First-principles data

Compound	Symmetry	System	Theory	Remark	Result
SiGe	P4322	-1.2% uniaxial strain along [001]	HSE06	-	theoretical smallest direct gap 0.871 eV
La$_3$BeCrS$_7$	No. 173	at 600 K	r2SCAN	-	cubic forces at classical thermal displacements percent of harmonic 25; four phonon percent of heat carrying phonons scattering 9; tunnelling percent of conductivity 21
TiCoPtIn	No. 216	-	r2SCAN+SOC	-	orbital moments (spins along a, Ti) 0.011 μB; orbital moments (spins along a, Co) 0.038 μB; orbital moments (spins along a, Pt) 0.017 μB
Ba$_2$PtZn$_3$Ga$_4$	No. 115	-	r2SCAN	-	density 7.20 g/cm³
Ba7Ag(BO3)6	P-1	-	r2SCAN	without LO-TO splitting	highest zone-center phonon 1325 cm-1
Ca$_2$Co$_2$Si$_2$C	No. 12	-	r2SCAN	-	states at the Fermi level per eV per atom of its element (Ca 3d) 0.25; states at the Fermi level per eV per atom of its element (Co 3d) 0.58; states at the Fermi level per eV per atom of its element (Si 3p) 0.27; states at the Fermi level per eV per atom of its element (C 2p) 0.26
Ru$_2$Si/Si(100) Schottky contact, with interfacial Sr	-	-	r2SCAN with HSE06 band edges	this method failed its lab check	electron barrier 0.18 eV; hole barrier 0.93 eV
fergusonite YNbO4	C2/c	temperature: 300, grain: 20	Boltzmann equation in the hybrid HSE06	-	mean lattice thermal conductivity at 300 K by the Boltzmann equation in HSE06 4.71 W/(m K); lattice thermal conductivity in its worst direction at 300 K by the Boltzmann equation in HSE06 3.73 W/(m K); ratio of the best direction's lattice thermal conductivity to the worst's at 300 K by the Boltzmann equation in HSE06 1.40; mean width of the phonons, as a share of their frequency, at 300 K by the Boltzmann equation in HSE06 2.56 %; share of the lattice thermal conductivity that is tunnelling between modes at 300 K by the Boltzmann equation in HSE06 10.00 %; mean lattice thermal conductivity in HSE06 at 300 K in grains of 20 nm 2.84 W/(m K)